1. Pt3Y2Si (space group #4): DFT (r2SCAN) volume of the conventional unit cell (Z = 2) 231.1 Å³, volume per atom 19.26 Å³
2. W3TiN2 (space group #44): DFT (PBEsol) volume of the conventional unit cell 141.5 Å³, number of formula units Z 2
3. SrCu2P4 (space group I4/mmm): PET-MAD-S 1.6 (machine-learned potential) volume of the conventional unit cell (Z = 2) 257.5 Å³, volume per atom 18.39 Å³
4. Rb2LiLaI6 (space group I4/m): r²SCAN+rVV10 volume of the conventional unit cell 846.4 Å³, number of formula units Z 2, volume per atom 42.32 Å³